r2SCAN+rVV10 gives I4/mcm Fe2B(001) on I41/a ZrGeO4(001) a minimum distance across the interface d_min of 1.91 angstrom and an interface dipole barrier of 0.175 eV. r2SCAN+rVV10 gives a F-43m InAs (100)/F-43m CuI (100) stack, lattice match 2 a closest atomic contact across the interface of 2.31 angstrom. r2SCAN+rVV10 gives a Pm-3m AuZn (110)/Cc Cu2SnS3 (010) stack a minimum distance across the interface d_min of 2.31 angstrom and an interface dipole barrier of -0.12 eV. r2SCAN+rVV10 gives a P4/nmm Ta2Se (001)/F-43m ZnTe (110) stack a minimum distance across the interface d_min of 3.66 angstrom and an interface dipole barrier of -0.0784 eV. r2SCAN+rVV10 gives a Cmcm ZrSi2 (010)/Pnma SrZrO3 (010) stack a minimum distance across the interface d_min of 2.20 angstrom. r2SCAN+rVV10 gives a Fm-3m Al (100)/Pm-3m Mg3NF3 (100) stack a minimum distance across the interface d_min of 1.97 angstrom and an interface dipole barrier of 1.87 eV. r2SCAN+rVV10 gives a Fm-3m TiN (100)/I-42d AgInTe2 (001) stack a minimum distance across the interface d_min of 2.87 angstrom and an interface dipole barrier of -2.95 eV. r2SCAN+rVV10 predicts that a Fm-3m Pt (111)/C2/c GdNbO4 (110) stack has a minimum distance across the interface d_min of 2.07 angstrom and an interface dipole barrier of 1.95 eV. r2SCAN+rVV10 gives a P3_112 V6C5 (0001)/P6_3/mmc Al5C3N (0001) stack a minimum distance across the interface d_min of 1.45 angstrom and an interface dipole barrier of 2.26 eV. r2SCAN+rVV10 predicts that a P6/mmm ScB2 (0001)/P6_3mc AlN (0001)A stack has a minimum distance across the interface d_min of 1.38 angstrom and an interface dipole barrier of 0.0952 eV. r2SCAN+rVV10 gives a C2/c SrAl4O7 (001)/Pn-3m SiC2N4 (110) stack a minimum distance across the interface d_min of 1.62 angstrom. r2SCAN+rVV10 predicts that an Im-3m Fe (100)/P4/nmm BiOCl (001) stack has a minimum distance across the interface d_min of 2.68 angstrom and an interface dipole barrier of -0.469 eV.